Crystal, Space group, Functional, E_form [eV atom⁻¹]
monoclinic CrMgAs₂O₇, P2₁/c, r2SCAN+U, -1.9
BaPd3In5, Cmcm, r2SCAN meta-GGA, -0.6
monoclinic CuYCaS₃, P2₁/m, r2SCAN meta-GGA, -1.9
monoclinic RuBiSr₂O₆, P2₁/c, r2SCAN meta-GGA, -2.0
monoclinic NpAg₂Na₂Te₄, C2/m, r2SCAN+rVV10, -0.8
triclinic (C₆H₁₀O₄N₂)Cl₂, P1̄, r2SCAN+rVV10, -0.6
orthorhombic NiYGe, Pnma, r2SCAN meta-GGA, -0.8
rhombohedral GaCu₂PtSc₄, R3̄m, r2SCAN meta-GGA, -0.7